crystal & space group & system & theory & remark & result \\
\hline
Pb2MoO5 & C2/m, no. 12 & - & r2SCAN & - & elastic stiffness constant C44 7.0 GPa; elastic stiffness constant C55 21.3 GPa; elastic stiffness constant C66 13.4 GPa; elastic stiffness constant C15 3.4 GPa; elastic stiffness constant C25 4.6 GPa; elastic stiffness constant C35 -15.9 GPa \\
NaLiCdO2 & P3m1, no. 156 & -1.5% biaxial strain in the (11-20) plane & r2SCAN & - & wavenumber of the lowest-lying optical phonon at the Brillouin zone centre (negative if imaginary) 121.7 cm⁻¹; average high-frequency dielectric constant 3.864; directionally averaged long-wavelength refractive index 1.966 \\
Ag2SbScSe4 & Ama2, no. 40 & - & PBEsol & - & theoretical density 5.224 g cm⁻³; average distance from each atom to its closest neighbor 2.574 Å; a-axis length 9.123 Å; lattice parameter b 8.183 Å; c lattice constant 11.89 Å; average Sc-site bond length (4 nearest neighbors) 2.579 Å \\
W2Ta2Si7Ge & I4mm, no. 107 & - & PET-MAD-S 1.6 (machine-learned potential) & without LO-TO splitting & highest Γ-point phonon frequency 399 cm⁻¹ \\